{"compound": "LaMgPd4", "space_group": "F-43m", "method": "DFT-r2SCAN", "interband ε2 (0.5 eV)": 49, "interband ε2 (0.75 eV)": 39, "interband ε2 (1 eV)": 36, "interband ε2 (1.25 eV)": 38, "interband ε2 (1.5 eV)": 26, "interband ε2 (2 eV)": 22}
{"compound": "FrAgCu2Cl4", "space_group": "No. 23", "method": "r2SCAN+rVV10", "mean Bader charge (Fr) [e]": 0.88, "mean Bader charge (Ag) [e]": 0.57, "mean Bader charge (Cu) [e]": 0.54, "mean Bader charge (Cl) [e]": -0.63}
{"compound": "Cd2TeSe", "space_group": "No. 122", "method": "r2SCAN with spin–orbit coupling", "remark": "The undoped crystal's own electrons and holes change the coefficient by 10 μV/K or more up to 10¹⁸ per cm³ at 900 K, and the second set's often at heavier doping and lower temperature too. Those values hang on the gap, and on giving electrons and holes the same relaxation time. r2SCAN usually makes a gap too narrow. HSE06 gives these bands a gap of 1.27 eV", "undoped Seebeck coefficient with scattering by density of states (600 K) [μV/K]": -752, "undoped Seebeck coefficient with scattering by density of states (900 K) [μV/K]": -495}
{"compound": "Ca4AsCl5", "space_group": "C2/m", "method": "r2SCAN+rVV10", "volume [Å³ per atom]": 27.4}
{"compound": "NaCaCoH6(1 1 0) surface", "space_group": "No. 216", "system": "7.3 Å thick layer", "method": "DFT-HSE06", "distance between the film's outermost nuclei [Å]": 6.966, "shortest distance between two atoms [Å]": 1.522}
{"compound": "BaZnZr2N4", "space_group": "No. 63", "method": "DFT-r2SCAN", "energy above hull [meV/atom]": 0.0, "cohesive energy [eV/atom]": 5.59, "density [g/cm³]": 6.59}
{"compound": "LiNi2Br6", "space_group": "No. 12", "method": "DFT-HSE06", "sizes of the largest moments within atomic spheres (Ni) [μB]": 1.55, "sizes of the largest moments within atomic spheres (Br) [μB]": 0.14}
{"compound": "In4NSb3", "space_group": "No. 25", "method": "DFT-r2SCAN", "volume [Å³ per atom]": 29.1}
{"compound": "AlSiCN", "space_group": "No. 156", "method": "DFT-HSE06", "electronic permittivity": 5.26, "refractive index": 2.29, "birefringence": 0.004, "reflectance below the gap": 0.154, "electronic polarisability [Å³ per formula unit]": 5.82}
{"compound": "CaMg30CoO32", "space_group": "No. 123", "method": "r2SCAN+U", "magnetisation [T]": 0.058}
{"compound": "CoGa4(1 0 0) surface", "space_group": "No. 229", "system": "outermost layer half a plane of Co, subsurface 4 Ga", "method": "DFT-r2SCAN", "tensile surface stress averaged over directions [N/m]": 0.3}
{"compound": "AlSb(110) [F-43m]/CuInTe2(110) [I-42d]", "method": "r2SCAN+rVV10 with HSE06 band edges", "valence offset (film less substrate) [eV]": -0.06, "conduction offset (film less substrate) [eV]": 0.67}
{"compound": "CoFeSe4", "space_group": "No. 10", "method": "r2SCAN+rVV10", "net moment [μB per atom]": 0.00}
{"compound": "vanadium(II) oxide", "space_group": "No. 59", "method": "r2SCAN+U", "quadrupole coupling size (O) [MHz]": 0.261, "highest NQR line (O) [MHz]": 0.072}
{"compound": "Hf4Ni2S", "space_group": "No. 12", "method": "DFT-r2SCAN", "nearest neighbours (Ni–Ni) [Å]": 2.45, "nearest neighbours (Hf–S) [Å]": 2.49}
{"compound": "CuInZrSe3", "space_group": "No. 11", "method": "r2SCAN shifted to the HSE06 gap", "theoretical onset above band gap [eV]": 0.32, "onset of direct absorption at 10 per μm [eV]": 2.06, "direct absorption at 589 nm [per μm]": 14, "efficiency of an ideal solar cell 0.5 μm thick by direct absorption [%]": 17.0}
{"compound": "Sc6Sb5Se", "space_group": "No. 12", "method": "DFT-r2SCAN", "elastic constant (C11) [GPa]": 128, "elastic constant (C12) [GPa]": 38.7, "elastic constant (C13) [GPa]": 50.0, "elastic constant (C22) [GPa]": 129, "elastic constant (C23) [GPa]": 50.4, "elastic constant (C33) [GPa]": 116}
{"compound": "KYGeS4", "space_group": "P21", "method": "r2SCAN and r2SCAN+rVV10", "electronic permittivity": 4.54, "ionic permittivity": 4.84, "refractive index": 2.13, "birefringence": 0.291, "reflectance below the gap": 0.130, "electronic polarisability [Å³ per formula unit]": 22.5}
{"compound": "Zr5Mo11TcSbO48", "space_group": "No. 8", "method": "r2SCAN+rVV10", "density [g/cm³]": 4.13, "energy above competing phases [meV/atom]": 52, "cohesive energy [eV/atom]": 6.05}
{"compound": "Fe10O11", "space_group": "No. 2", "system": "Co_{Fe} (site 3 of 5), substituted fraction x = 1/20", "method": "DFT (LDA)", "remark": "not the ground state", "density of states within about 0.4 eV of the Fermi level [states/eV per atom]": 0.769, "spin polarisation near the Fermi level [%]": -51.07, "net spin moment of the cell [μB]": 82.31, "largest spin moment on one atom [μB]": 3.765}
{"compound": "Hg2P2O7·2H2O", "space_group": "No. 2", "system": "H_{i}, in equilibrium with the host's decomposition products", "method": "r2SCAN with HSE06 band edges", "formation energy with Fermi level at valence band top (charge 0) [eV]": 2.16, "formation energy with Fermi level at valence band top (charge -1) [eV]": 4.94}
{"compound": "T′-La2PdO4(0 0 1) surface", "space_group": "No. 139", "system": "outermost layer half a plane of PdO2, subsurface La", "method": "DFT-r2SCAN", "tensile surface stress averaged over directions [N/m]": 0.4}
{"compound": "CdGa4P4S(11-20) surface", "space_group": "No. 160", "method": "r2SCAN+rVV10", "surface ionization energy [eV]": 5.65}
{"compound": "amorphous aluminum-nitrogen-oxygen (42.9 at.% Al, 14.3 at.% N and 42.9 at.% O)", "system": "V_{O}, avg. over sites", "method": "DFT-r2SCAN", "remark": "the same calculation in HSE06 failed its lab check in oxides; a learned potential made the glass", "transition level above valence band (+2/+1) [eV]": 2.66, "transition level above valence band (+1/0) [eV]": 1.93, "transition level above valence band (0/-1) [eV]": 3.98, "transition level above valence band (-1/-2) [eV]": 3.99, "transition level above valence band (+2/0) [eV]": 2.29, "transition level above valence band (0/-2) [eV]": 3.98}
{"compound": "Ti4Mo2In3C3", "space_group": "C2/c", "method": "DFT-r2SCAN", "states at the Fermi level [per eV per atom]": 0.40}
{"compound": "SnGe4SSe4", "space_group": "No. 160", "method": "DFT-r2SCAN", "remark": "doubtful: it relaxed to a cell whose proportions differ from the given one's by over 8%; without LO-TO splitting", "top optical phonon [cm⁻¹]": 258}
{"compound": "Fe3Sb4O6F6", "space_group": "No. 160", "method": "r2SCAN+U", "mean electron mass [electron masses]": 0.61}
{"compound": "AcRuGeN", "space_group": "No. 129", "method": "DFT-HSE06", "theoretical band gap [eV]": 0.00}
{"compound": "URh3B", "space_group": "No. 221", "method": "DFT-r2SCAN", "colour CIELAB (L*)": 75, "colour CIELAB (a*)": 5, "colour CIELAB (b*)": -3, "colour CIELAB (C*)": 5}
{"compound": "Mn0.25Ti0.75B", "space_group": "No. 62", "system": "randomly substituted solid solution", "method": "DFT-r2SCAN", "mean sizes of spin moments in atomic spheres (Ti) [μB]": 0.16, "mean sizes of spin moments in atomic spheres (Mn) [μB]": 2.41}
{"compound": "Hf6CuBi2", "space_group": "P-62m", "method": "DFT-r2SCAN", "quadrupole coupling size (Bi) [MHz]": 27.6, "highest NQR line (Bi) [MHz]": 4.60}
{"compound": "indium digermanate", "space_group": "No. 227", "system": "In_{Ge}", "method": "r2SCAN with HSE06 band edges", "remark": "further charges may be stable", "zero phonon line (electron capture at charge 0) [eV]": 1.93, "relaxation energy (electron capture at charge 0) [eV]": 0.98, "mean phonon energy (electron capture at charge 0) [meV]": 62, "lower bound on the Huang Rhys factor (electron capture at charge 0)": 15.7, "classical barrier to nonradiative capture (electron capture at charge 0) [eV]": 0.23, "emission peak if radiative (electron capture at charge 0) [eV]": 0.95}